- C3 Cr1 Si1 Ta1 (P3m1): LAK (remark: another spin order may be lower) total magnetic moment 2.69 μB per formula unit
- perovskite europium manganite: r2SCAN total magnetic moment 2.84 μB per formula unit
- chromous oxide (CrO) (R-3m): r2SCAN+U total magnetic moment 0.00 μB per formula unit
- 1T-lithium titanium disulfide (P-3m1): r2SCAN total magnetic moment 0.89 μB per formula unit
- vanadium dioxide fluoride (VO<sub>2</sub>F) (Pna2<sub>1</sub>): r2SCAN+rVV10 total magnetic moment 0.00 μB per formula unit
- Ag24 F48 Gd1 In1 Rh6 (P-1): r2SCAN (remark: the magnetic order is undecided) total magnetic moment 7.00 μB per formula unit
- Mn4FeGeB2 (I4/mcm): r2SCAN total magnetic moment 12.10 μB per formula unit
- Sm2Pd4Ga3 (Cmce): r2SCAN (remark: 4f moments left out) total magnetic moment 0.00 μB per formula unit